Simulation summary

r2SCAN meta-GGA predicts that Pb substituting for In (site 3 of 3) in Ag3Ba2GaIn4 (C222) (1 in 12) has a cell parameter a of 6.765 angstrom, a b of 6.760 angstrom, a cell length c of 11.76 angstrom, a doped-site bond distance d_avg, averaged over the 5 nearest neighbours of 2.910 angstrom and a volumetric strain based on volume per atom of 0.484 %.

DFT (PBEsol) gives As4S8Si (F-43m) (at 1 GPa) a V/N of 21.0 Å^3/atom.